{"formula": "BaBAsO5", "sg": "P3121", "xc": "r²SCAN", "heat capacity Cv at 50 K [J/(mol K)]": 29.6, "heat capacity Cv at 100 K [J/(mol K)]": 62.4, "heat capacity Cv at 200 K [J/(mol K)]": 104.8, "heat capacity Cv at 298 K [J/(mol K)]": 133.6, "heat capacity Cv at 600 K [J/(mol K)]": 174.4, "heat capacity Cv at 1000 K [J/(mol K)]": 189.6}
{"formula": "CaRh2Sn2", "sg": "Fmmm", "xc": "PBEsol+DMFT", "electronic specific-heat coefficient γ [mJ/(mol K²)]": 4.630}
{"formula": "Ba3Cu2O4F2", "sg": "I4/mmm", "xc": "r²SCAN", "S_vib(50 K) [J/(mol K)]": 26, "S_vib(100 K) [J/(mol K)]": 95, "S_vib(200 K) [J/(mol K)]": 221, "S_vib(298 K) [J/(mol K)]": 314, "S_vib(600 K) [J/(mol K)]": 494, "S_vib(1000 K) [J/(mol K)]": 631}
{"formula": "In2GaSb3", "sg": "I-4m2", "xc": "GGA-PBEsol", "lowest q = 0 optical phonon frequency ν_opt (minus sign if imaginary) [1/cm]": 34.90, "directionally averaged linear coefficient of thermal expansion (CTE) at 300 K [ppm/°C]": 5.605, "thermodynamic Grüneisen parameter γth at 300 K": 0.620, "isobaric heat capacity Cp at T = 300 K [J/(mol K)]": 144.96, "entropy (298.15 K) [J/(mol K)]": 256.38}
{"formula": "FeRu3Si4", "sg": "Im-3m", "xc": "r²SCAN", "directionally averaged linear coefficient of thermal expansion (CTE) at 300 K [ppm/°C]": 8.405, "thermodynamic Grüneisen parameter γth at 300 K": 2.271, "isobaric heat capacity Cp at T = 300 K [J/(mol K)]": 178.00, "entropy (298.15 K) [J/(mol K)]": 182.08}
{"formula": "CaNb3O6", "sg": "Immm", "xc": "r²SCAN", "S_vib(50 K) [J/(mol K)]": 7, "S_vib(100 K) [J/(mol K)]": 36, "S_vib(200 K) [J/(mol K)]": 113, "S_vib(298 K) [J/(mol K)]": 182, "S_vib(600 K) [J/(mol K)]": 334, "S_vib(1000 K) [J/(mol K)]": 456}
{"formula": "amorphous 75HfO2·18.1Ta2O5·6.9Al2O3", "xc": "r2SCAN+rVV10", "remark": "a learned potential made the glass", "vibrational entropy at 300 K [k_B per atom]": 2.36, "zero point energy EZP [meV/atom]": 71.3}
{"formula": "Lu3PdNi2", "sg": "P4/mmm", "xc": "PBEsol+DMFT", "electronic specific-heat coefficient γ [mJ/(mol K²)]": 8.814}
{"formula": "Ti4Sn2N", "sg": "I4/mmm", "xc": "r²SCAN", "distance to the convex hull [meV/atom]": 58, "atomisation energy per atom [eV atom⁻¹]": 5.11, "total density of states (TDOS) at EF [per eV per atom]": 0.74, "bare Sommerfeld coefficient [mJ/(mol K²)]": 12.11, "crystallographic density Dx [g/cm³]": 6.19, "formation energy with SOC [eV atom⁻¹]": -0.816}
{"formula": "Ca2NiIn8", "sg": "P4/mmm", "xc": "r²SCAN", "distance to the convex hull [meV/atom]": 24, "atomisation energy per atom [eV atom⁻¹]": 2.90, "total density of states (TDOS) at EF [per eV per atom]": 0.41, "bare Sommerfeld coefficient [mJ/(mol K²)]": 10.7, "crystallographic density Dx [g/cm³]": 6.73}
{"formula": "NbS", "sg": "Cm", "xc": "PBEsol+DMFT", "electronic specific-heat coefficient γ [mJ/(mol K²)]": 1.060}
{"formula": "Sc5Fe", "sg": "C2/m", "xc": "PBEsol+DMFT", "electronic specific-heat coefficient γ [mJ/(mol K²)]": 16.350}